DFT results

Compound  Space group  System  Theory  Remark  Result  expt.
Zr6CoAl2  P-62m  -  DFT-r2SCAN  -  E_hull 9 meV per atom; E_coh 5.45 eV/atom; electronic density of states at the Fermi level N(EF) 0.99 per eV per atom; unenhanced Sommerfeld coefficient γ 21.06 mJ/(mol K²); ρ 6.04 g/cc  density = 6.08 g/cm³ (β1-K2UF6 type, X-ray density, X-ray powder diffraction)
Ni3Pd2Co2  #160  -  PBEsol+DMFT  -  Sommerfeld coefficient γ 147.00 mJ/(mol K²)  -
Al8Pd2Sr  #12  -  DFT-r2SCAN  -  E_hull 0.0 meV per atom; E_coh 4.02 eV/atom; electronic density of states at the Fermi level N(EF) 0.26 per eV per atom; unenhanced Sommerfeld coefficient γ 6.7 mJ/(mol K²); ρ 4.31 g/cc  -
MoGe  #129  -  DFT-r2SCAN  -  lowest optical-branch frequency at the BZ center (negative for an imaginary mode) 161.9 cm⁻¹; directionally averaged linear coefficient of thermal expansion (CTE) at 300 K 7.979 10⁻⁶/K; Gruneisen gamma at 300 K 1.857; molar heat capacity at constant pressure and 300 K 47.46 J/(mol K); third-law entropy at 298.15 K 57.92 J/(mol K)  -
MoZrS4  #6  -  PBEsol+DMFT  -  Sommerfeld coefficient γ 12.306 mJ/(mol K²)  -
FeMg2O4  #227  -  r2SCAN+U  -  E_hull 147 meV per atom; electronic density of states at the Fermi level N(EF) 0.57 per eV per atom; unenhanced Sommerfeld coefficient γ 9.45 mJ/(mol K²); ρ 3.83 g/cc  -
MnCo2Te3  #11  -  r2SCAN+rVV10  -  E_hull 115 meV per atom; E_coh 3.66 eV/atom; electronic density of states at the Fermi level N(EF) 0.39 per eV per atom; unenhanced Sommerfeld coefficient γ 5.58 mJ/(mol K²); ρ 6.76 g/cc; formation energy per atom including spin-orbit coupling -0.164 eV/atom  -
amorphous hafnium strontium oxide (Sr/(Hf+Sr) = 0.42)  -  -  r2SCAN+rVV10  a learned potential made the glass  vibrational entropy at 300 K 2.80 k_B per atom; energy of zero-point motion 59.5 meV per atom  -
Bi8AuPt2  #12  -  r2SCAN+rVV10  -  E_hull 125 meV per atom; E_coh 3.34 eV/atom; electronic density of states at the Fermi level N(EF) 0.46 per eV per atom; unenhanced Sommerfeld coefficient γ 11.9 mJ/(mol K²); ρ 12.33 g/cc; formation energy per atom including spin-orbit coupling 0.018 eV/atom  -
kieserite-type MgSeO4·H2O  -  -  DFT-r2SCAN  -  S_vib at 50 K 9.0 J/(mol K); S_vib at 100 K 33.3 J/(mol K); S_vib at 200 K 89.1 J/(mol K); S_vib at 298 K 136.8 J/(mol K); S_vib at 600 K 248.4 J/(mol K); S_vib at 1000 K 344.7 J/(mol K)  -
SbVS4  C2/m  sheet, 1 layer  PBEsol+DMFT  -  Sommerfeld coefficient γ 31.476 mJ/(mol K²)  -
Pd2Ni7La3  #166  -  DFT-r2SCAN  -  E_hull 70 meV per atom; E_coh 4.73 eV/atom; electronic density of states at the Fermi level N(EF) 0.73 per eV per atom; unenhanced Sommerfeld coefficient γ 20.5 mJ/(mol K²); ρ 9.04 g/cc  -